Simulation summary

* rhombohedral Pt6Te5S (R32): MS1 near-Fermi-level density of states (DOS, window half-width ≈ 0.4 eV) 0.533 states/eV per atom
* orthorhombic La2NiS (Cmcm), (001) face, 8.2 Å thick layer: DFT-HSE06 work function φ 2.6 eV
* Ti2CuZn5 (I4/mmm): DFT-r2SCAN colour parameter L* 78, CIELAB red-green coordinate a* -1, b* value 1, chroma C* 2
* ScAu4 (I4/m): PBEsol+SOC superconducting T_c for a Coulomb pseudopotential of 0.10 0.00 K, superconducting T_c for a Coulomb pseudopotential of 0.16 0.00 K
* YVO4 (I41/amd), on the r2SCAN structure: DD-r2SCANH with spin-orbit coupling theoretical VBM–CBM gap 5.6 eV [experimental value: band gap = 3.7 eV (phosphor host, Eu activated)]
* tetragonal CaTaNbIr2 (I-4m2), 193Ir Mössbauer effect: DFT-r2SCAN Ir Mössbauer isomer shift with respect to iridium metal 2.86 mm/s
* hexagonal ScAgSn (P6_3mc): DFT-r2SCAN principal component of the electric field gradient at the scandium site -0.94 ×10²¹ V/m², EFG asymmetry parameter η at the Sc site 0.00, absolute value of the nuclear quadrupole coupling constant of scandium 4.98 MHz, position of the highest-frequency peak in the scandium NQR spectrum 1.07 MHz, principal component of the electric field gradient at the silver site 0.74 ×10²¹ V/m², EFG asymmetry parameter η at the Ag site 0.00
* Li2PbGeS4 (I-42m): HSE06+D3 theoretical min. direct gap 3.11 eV